Calculated properties

r2SCAN run on HgZn2F6 [Pmn2_1, orthorhombic] finished: density = 6.35 g/cm³, energy above competing phases = 41 meV/atom, cohesive energy = 3.19 eV/atom